Crystal, Space group, Case, Theory, Remark, Result
Ni2MgSr2, Immm, -, r²SCAN, -, resistivity times mean free path along worst axis 27.3 ×10⁻¹⁶ Ω m²
BaAs2P, C2/m, electron transport, HSE06 with spin–orbit coupling, -, highest power factor over relaxation time (300 K) 6.1 ×10¹⁰ W/(m K² s); highest power factor over relaxation time (600 K) 19 ×10¹⁰ W/(m K² s); highest power factor over relaxation time (900 K) 38 ×10¹⁰ W/(m K² s)
GaYF6, Fm-3m, -, HSE06+BSE, -, binding energy of the lowest direct exciton 2.210 eV; energy of the lowest bright exciton 7.324 eV; refractive index at 589 nm with excitons 1.435
Co5FeZr6, Cmmm, -, r²SCAN, -, volume 16.5 Å³ per atom
Ni2TaZn, P4/mmm, -, r²SCAN, -, formation energy -0.22 eV per atom
wurtzstannite ZnCu2GeS4, -, "substitutional vanadium impurity at the Zn site, site fraction 1/4", HSE06, -, lattice constant a 7.584 Å; lattice constant b 6.504 Å; lattice constant c 6.183 Å; mean distance from the doped site to its 4 nearest neighbours 2.430 Å; change in volume per atom 0.673 %
C11H11NO2, P21, -, r²SCAN+rVV10, -, bulk over shear modulus 1.97; longitudinal sound speed 3.92 km/s; transverse sound speed 2.16 km/s; mean sound speed 2.40 km/s; Debye temperature 347 K; minimum lattice thermal conductivity 1.1 W/(m K)
Cu2RhNi5, Immm, -, r²SCAN, "metallic, and in good metals electrons carry most of the heat", bulk over shear modulus 2.32; longitudinal sound speed 5.80 km/s; transverse sound speed 3.04 km/s; mean sound speed 3.40 km/s; Debye temperature 451 K; minimum lattice thermal conductivity 1.3 W/(m K)
NiSeO4, Cmcm, -, r²SCAN+U, -, bulk over shear modulus 1.69; longitudinal sound speed 5.59 km/s; transverse sound speed 3.22 km/s; mean sound speed 3.57 km/s; Debye temperature 469 K; minimum lattice thermal conductivity 1.3 W/(m K)
Sb2Se3, R-3c, "(0001) face, outermost layer Sb, subsurface 3 Se", r²SCAN+rVV10, -, outer atoms move out from slab middle (Sb) -0.59 Å
SrF, P4/nmm, -, r²SCAN+rVV10, -, cohesive energy 4.59 eV/atom; density 3.32 g/cm³
Ba8Te4Se3S, R-3m, -, r²SCAN with spin–orbit coupling, -, valence spin splitting 0.00 meV; valence spin splitting coefficient α 0.00 eV Å; conduction spin splitting 0.00 meV; conduction spin splitting coefficient α 0.00 eV Å